crystal  space group  case  method  remark  result  experiment
CuPt-ordered In<sub>0.5</sub>Ga<sub>0.5</sub>Sb  -  -  r2SCAN+rVV10  -  mean Bader charge (In) 0.50 e; mean Bader charge (Ga) 0.39 e; mean Bader charge (Sb) -0.44 e  -
RbNaFe<sub>2</sub>Br<sub>8</sub>  C2/m, no. 12  -  r2SCAN+U+rVV10  -  net magnetic moment 0.00 μB/atom  -
CeVOSe<sub>2</sub>  C2/m, no. 12  -  r2SCAN  -  mean Bader charge (Ce) 2.03 e; mean Bader charge (V) 1.42 e; mean Bader charge (O) -1.31 e; mean Bader charge (Se) -1.07 e  -
C<sub>13</sub>H<sub>18</sub>Cl<sub>2</sub>FeN<sub>4</sub>O  P1, no. 1  -  r2SCAN+rVV10  -  mean Bader charge (N) -1.29 e; mean Bader charge (H) 0.12 e; mean Bader charge (Fe) 1.43 e; mean Bader charge (C) 0.34 e; mean Bader charge (O) -1.26 e; mean Bader charge (Cl) -0.74 e  -
Ba<sub>5</sub>V<sub>5</sub>O<sub>14</sub>  C2/m, no. 12  -  r2SCAN+U  has imaginary modes; without LO-TO splitting  highest zone-center phonon frequency 859 cm-1  -
BaMoO<sub>4</sub> (barium molybdate)  I4<sub>1</sub>/amd, no. 141  -  HSE06  -  calculated least direct gap 5.46 eV; calculated band gap with spin-orbit coupling 5.42 eV  BaMoO4 (scheelite, I41/a): optical gap 4.3 eV (powder, solid-state synthesis at 900 C, crystallite size 154 nm, UV-Vis absorption), optical gap 4.5 eV (powder, ball-milled 5 h at 500 rpm, crystallite size 24 nm, UV-Vis absorption)
PuIn<sub>7</sub>(111)  Fm-3m, no. 225  -  RPBE  -  adsorption energy of C by RPBE 3.74 eV  -
La<sub>3</sub>Rh<sub>4</sub>Al<sub>7</sub>  C2/m, no. 12  -  r2SCAN  -  formation energy -0.80 eV/atom  -
Li<sub>2</sub>O (111) (Fm-3m) deposited on Si<sub>2</sub>N<sub>2</sub>O (100) (Cmc2<sub>1</sub>)  -  -  r2SCAN+rVV10  -  shortest distance across 1.99 Å  -
cubic yttrium oxide  -  Y vacancy (V<sub>Y</sub>)  PBE0  the host may rearrange around v_Y(+2); the host may rearrange around v_Y(+1); a lower state of v_Y(+2) may be missing  transition level above valence band (+2/+1) 1.07 eV  -
Sc<sub>2</sub>Co<sub>2</sub>MnFeGe<sub>4</sub>  C222, no. 21  -  PBEsol  not the ground state; without LO-TO splitting  highest zone-center phonon frequency 354 cm-1  -
CdS (cadmium sulfide)  P6<sub>3</sub>mc, no. 186  n-type carriers  r2SCAN with spin–orbit coupling  -  Seebeck coefficient at 600 K (doping 1e+18 per cm³) -352 μV/K; Seebeck coefficient at 600 K (doping 1e+19 per cm³) -170 μV/K; Seebeck coefficient at 600 K (doping 1e+20 per cm³) -48 μV/K  -
TlAgBiBr<sub>6</sub>  P-31c, no. 163  -  r2SCAN+rVV10  -  reflectance (450 nm) 18 %; reflectance (550 nm) 16 %; reflectance (633 nm) 15 %; reflectance (650 nm) 14 %  -
Sr2ZrPd3As4  P-4m2  -  r2SCAN  -  unscreened plasma energy of free electrons 3.48 eV; least unscreened plasma energy over polarisations 0.63 eV; lowest plasmon 13.38 eV; sunlight absorbed by an opaque piece 55 %; daylight through a 10 nm film 37 %; width of hyperbolic range 0.20 eV  -
In<sub>3</sub>B<sub>2</sub>P<sub>2</sub>Sb<sub>3</sub>  R3m, no. 160  -  PBEsol  -  lowest optical phonon at the zone centre (negative if imaginary) 19.33 cm⁻¹  -
ScNiNS  P4/mmm, no. 123  -  PBEsol  -  volume 12.6 Å³/atom  -
La<sub>4</sub>IrGe  P2<sub>1</sub>/m, no. 11  -  r2SCAN  -  mean Bader charge (La) 1.06 e; mean Bader charge (Ir) -2.33 e; mean Bader charge (Ge) -1.92 e  -
BaFe2(P2O7)2  C2/c  at 300 K  r2SCAN+U  -  frequency below which heat is carried in 100 nm grains (50%) 73 cm-1; frequency below which heat is carried in 100 nm grains (90%) 270 cm-1  -
Gd<sub>2</sub>Hf<sub>2</sub>O<sub>7</sub> (gadolinium hafnate)  Fd-3m, no. 227  -  r2SCAN  -  formation energy -3.80 eV/atom  -
La2Au4InGa3  P-4m2  -  r2SCAN  -  nearest neighbours (Au–Ga) 2.51 Å; nearest neighbours (Au–In) 2.72 Å; nearest neighbours (La–Ga) 3.40 Å  -
BaAu<sub>6</sub>Zn  R-3m, no. 166  -  r2SCAN  -  shear modulus 17.8 GPa; Young's modulus 50.0 GPa; Poisson ratio 0.40; density 12.8 g/cm³; hydrostatic bulk modulus 84.7 GPa; universal anisotropy index 2.8  -
In0.6875Al0.3125P0.8125Sb0.1875/Al0.625Ga0.375As0.5Sb0.5 on InP(110)  -  -  HSE06 with spin–orbit coupling  -  electron barrier from the first layer into the second 0.403 eV; hole barrier from the first layer into the second -0.351 eV; calculated first layer's gap 1.472 eV; calculated second layer's gap 1.524 eV  -
Rb<sub>2</sub>Na<sub>2</sub>BaF<sub>7</sub>  C2/m, no. 12  -  HSE06  -  calculated least direct gap 1.39 eV  -
Fe3Rh  P4/mmm  -  r2SCAN  -  net magnetic moment 2.41 μB/atom  Fe0.75Rh0.25 (alloy): saturation moment per atom 2.39 μB (0 K)
TiVCrC  P4/nmm, no. 129  -  r2SCAN  -  shear modulus 112 GPa; Young's modulus 277 GPa  -
Ta<sub>4</sub>Mo<sub>3</sub>Fe  Pmmm, no. 47  -  r2SCAN  -  mean field temperature 342 K  -
LuSeH  P-6m2, no. 187  -  WC  -  calculated band gap 1.19 eV  -
YCr<sub>3</sub>(BO<sub>3</sub>)<sub>4</sub> (yttrium chromium borate)  R32, no. 155  -  r2SCAN+U  -  nearest neighbours (B–O) 1.37 Å; nearest neighbours (Cr–O) 1.96 Å; nearest neighbours (Y–O) 2.34 Å  -
C<sub>20</sub>H<sub>10</sub>O<sub>4</sub>  P-1, no. 2  -  r2SCAN+rVV10 shifted to the HSE06 gap  -  refractive index at 589 nm (at 32° from b) 1.96; refractive index at 589 nm (at 27° from c) 1.98; refractive index at 589 nm (at 32° from a) 2.28  -
C<sub>12</sub>H<sub>12</sub>N<sub>2</sub>S<sub>2</sub>  P-1, no. 2  under 3 GPa  HSE12s  -  calculated band gap 3.12 eV  -
single-layer GaSe/Ni (100) interface  -  -  r2SCAN+rVV10 with HSE06 band edges  this method failed a lab check: a barrier's change between two contacts, against spectra  electron barrier 0.938 eV; hole barrier 2.05 eV  -
La<sub>3</sub>Mo<sub>4</sub>O<sub>16</sub>F  P-1, no. 2  Mg substituting for La (Mg<sub>La</sub>), 2i, frac. coords. 0.22 0.72 0.38, growth conditions minimizing the defect's E<sub>form</sub>  r2SCAN with HSE06 band edges  further charges may be stable  formation energy with Fermi level in mid gap 1.73 eV  -